First-principles data

| Compound | Symmetry | Case | Method | Remark | Result |
|---|---|---|---|---|---|
| AlSi6As | P3m1 | - | Boltzmann transport at a constant relaxation time (r²SCAN's bands fitted to HSE06's, with spin-orbit coupling) | - | Seebeck coefficient with 10²⁰ electrons per cm³ at 300 K from the bands alone -111 μV/K; conductivity mass with 10²⁰ holes per cm³ at 300 K 1.30 mₑ; Seebeck coefficient with 10²⁰ holes per cm³ at 300 K from the bands alone 141 μV/K; ratio of the best axis's peak power factor with electrons at 300 K to the worst axis's at that doping 1000; ratio of the best axis's peak power factor with holes at 300 K to the worst axis's at that doping 1000; complexity factor with 10²⁰ electrons per cm³ at 300 K 3.8 |
| CuPd2S4 | Fd-3m | - | DFT-r2SCAN | - | interband ε2 (0.5 eV) 28; interband ε2 (0.75 eV) 8.8; interband ε2 (1 eV) 9.6; interband ε2 (1.25 eV) 14; interband ε2 (1.5 eV) 21; interband ε2 (2 eV) 26 |
| GaAl3N4 | P-43m | Si replacing Al (SiAl) | r²SCAN with HSE06 band edges | - | transition level above valence band (+1/0) 4.53 eV; transition level below conduction band (+1/0) 0.10 eV |
| Sr2Ni5Ge4 | C2/m | - | DFT-r2SCAN | - | field gradient Vzz (Sr) -2.22 ×10²¹ V/m²; field gradient's asymmetry (Sr) 0.33; quadrupole coupling size (Sr) 16.3 MHz; highest NQR line (Sr) 2.70 MHz |
| Mg2MnGa3 | Cmcm | neutral Mn vacancy defect (VMn) | DFT-r2SCAN | - | change of the net moment by a vacancy 2.37 μB |
| La2AgZn4Ge3 | P-4m2 | - | DFT-r2SCAN | - | absorption of a small sphere in water (400 to 700 nm) 12 μm²/μm³; absorption of a small sphere in water (700 to 1350 nm) 4.3 μm²/μm³ |
| Cs2YbCl4 | I4/mmm | - | r²SCAN+rVV10 | - | volume 35 Å³/atom |
| Sr3As4 | Fdd2 | Ge replacing As (GeAs), site 16b at 0.09 0.5 0.0 | DFT-HSE06 | - | transition level above valence band (+1/0) 0.15 eV; transition level below conduction band (+1/0) 1.00 eV; transition level above valence band (0/-1) 0.59 eV; transition level below conduction band (0/-1) 0.55 eV |
| TiMo2Cr | F-43m | - | DFT-r2SCAN | - | mean Bader basin volume (Ti) 10.0 Å³; mean Bader basin volume (Mo) 18.0 Å³; mean Bader basin volume (Cr) 13.4 Å³ |
| CaY2Au2AgIn3 | Imm2 | - | DFT-HSE06 | - | density of states within about 0.4 eV of the Fermi level 0.362 states/eV per atom |
| interface between Ta(110) and CaZrO3(001) | - | - | r²SCAN+rVV10 | this method failed a lab check: a work of adhesion's change between two substrates | work of separation 2.25 J/m²; work of adhesion (at most twice the metal's surface energy) 2.25 J/m²; contact angle 102 degrees |
| MgCdZn3O5(150) | Pna21 | - | DFT-r2SCAN | - | surface energy 1.1 J/m2 |
| Mg2ZnTe3 | Cc | Te antisite on the Zn site (TeZn), in the growth that favours it most | r²SCAN+rVV10 with HSE06 band edges | - | formation energy with Fermi level at valence band top (charge +2) 0.69 eV; formation energy with Fermi level at valence band top (charge +1) 0.99 eV; formation energy with Fermi level at valence band top (charge 0) 1.79 eV; formation energy with Fermi level at valence band top (charge -1) 3.52 eV; formation energy with Fermi level at valence band top (charge -2) 5.33 eV |
| La2MgO2Se2 | P-4m2 | - | DFT-r2SCAN | - | energy above hull 53 meV/atom; cohesive energy 5.75 eV/atom; density 5.34 g/cm³ |
| C2H6CsF2Ga | C2/c | - | r²SCAN+rVV10 | - | bulk modulus 11 GPa |
| LaScCu10 | Pmmm | - | DFT-r2SCAN | - | field gradient Vzz (La) 9.99 ×10²¹ V/m²; field gradient's asymmetry (La) 0.05; quadrupole coupling size (La) 49.8 MHz; highest NQR line (La) 10.7 MHz; field gradient Vzz (Sc) 3.52 ×10²¹ V/m²; field gradient's asymmetry (Sc) 0.22 |
| junction between SrSn0.75Ti0.25O3 and K0.5Na0.5TaO3, (001) orientation, at the in-plane lattice constant of BaTiO3 | - | - | a dielectric-dependent hybrid with spin–orbit coupling | this method failed a lab check: barrier for electrons | electron barrier from the first layer into the second -1.162 eV |
| Rh(100) (Fm-3m)/WO3(001) (P4/nmm) interface | - | - | r²SCAN+rVV10 | this method failed a lab check: work of separation | work of separation 1.06 J/m² |
| CuMg2(PO4)2 | P-1 | - | r²SCAN and HSE06 | - | static permittivity 6 |
| Mn4Rh8Al3Si | Pm-3m | - | PBEsol+DMFT | - | largest lasting moment of a d shell in the paramagnet 3.907 μB; largest instantaneous moment of a d shell 4.020 μB |
| rock-salt MgO | - | B replacing Mg (BMg), in the growth that favours it most | r²SCAN with HSE06 band edges | - | formation energy with Fermi level at valence band top (charge 0) 4.74 eV; formation energy with Fermi level at valence band top (charge -1) 11.02 eV |
| YBiSe3 | P21/m | at 600 K | r²SCAN+rVV10 | - | frequency below which heat is carried (50%) 24 cm-1; frequency below which heat is carried (90%) 103 cm-1 |
| MgNi4Al3 | P4/mmm | - | DFT-r2SCAN | - | mean Bader basin volume (Mg) 5.5 Å³; mean Bader basin volume (Ni) 18.9 Å³; mean Bader basin volume (Al) 5.8 Å³ |
| Ca4AsS2Cl | I4/mmm | - | DFT-PBEsol | doubtful | static permittivity 13 |